Calculated properties

[DFT (r2SCAN)] Pd5SbTe (P4/mmm, No. 123): formation energy from the elements = -0.33 eV atom⁻¹
[hybrid DFT (HSE06)] Ti5Zn4Al (P4/mmm, No. 123) (remark: doubtful: it includes the strain energy of another functional's geometry): formation energy from the elements = -0.28 eV atom⁻¹
[r²SCAN+rVV10] Ba2NiRh (R3m, No. 160): formation energy from the elements = -0.14 eV atom⁻¹
[DFT (r2SCAN)] PbPtCrO6 (P-31c): formation energy from the elements = -1.22 eV atom⁻¹
[r²SCAN+rVV10] rocksalt LiI: formation energy from the elements = -1.36 eV atom⁻¹ [lab value: formation enthalpy = -65.07 kcal/mol (298 K)]
[DFT (r2SCAN)] ThTc2Si2 (I4/mmm, No. 139): formation energy from the elements = -0.69 eV atom⁻¹
[DFT (r2SCAN)] MgCoRh2N (P4/mmm, No. 123): formation energy from the elements = -0.17 eV atom⁻¹
[r²SCAN+rVV10] K2CdTe2 (Ibam, No. 72): formation energy from the elements = -1.02 eV atom⁻¹
[r²SCAN+U] CoIrO3 (Pmn21, No. 31): formation energy from the elements = -1.11 eV atom⁻¹
[DFT (r2SCAN)] SrSn(AsO4)2 (P-3, No. 147): formation energy from the elements = -1.86 eV atom⁻¹
[DFT (r2SCAN)] V2CrMn (P4/mmm, No. 123): formation energy from the elements = -0.11 eV atom⁻¹
[SCAN] Li2MnCl4 (I-4) (remark: doubtful: it includes the strain energy of another functional's geometry): formation energy from the elements = -1.82 eV atom⁻¹